Computed values

## SrNbTeO6 (P-31c)
r²SCAN results
N(EF): 0.38 per eV per atom

## Zr₂B (C2/m)
r²SCAN results
N(EF): 0.40 per eV per atom

## Sr₈Pd₃Pt₂ (Cmmm)
r²SCAN results
N(EF): 0.15 per eV per atom

## ZrNi₄Zn₃ (Pmma)
r²SCAN results
N(EF): 0.34 per eV per atom

## BaMg₂Sn₂ (I4/mmm)
r²SCAN results
N(EF): 0.21 per eV per atom

## PrTi₂Al₂₀ (Fd-3m)
r²SCAN results
N(EF): 0.31 per eV per atom

## Y₂Au₂In (P4/mbm)
r²SCAN results
N(EF): 0.63 per eV per atom

## Sc2PtZn16 (R3m)
r²SCAN results
N(EF): 0.33 per eV per atom

## Heusler Ru₂VGa
r²SCAN results
N(EF): 0.13 per eV per atom

## La₃Rh₂Ga₃ (P-62m)
r²SCAN results
N(EF): 0.82 per eV per atom

## CaLaCuAl₇ (P4mm)
r²SCAN results
N(EF): 0.25 per eV per atom

## Sr₂PtZnN (P2₁/m)
r²SCAN results
N(EF): 0.36 per eV per atom

## La2Pt6SnSi (Pmmn)
r²SCAN results
N(EF): 0.53 per eV per atom

## La₃RuPt (P2₁/c)
r²SCAN results
N(EF): 0.83 per eV per atom

## FeCo4Pt5 (Pmmm)
r²SCAN results
N(EF): 0.64 per eV per atom

## Co₃Ni₂Rh₂ (C2/m)
r²SCAN results
N(EF): 0.98 per eV per atom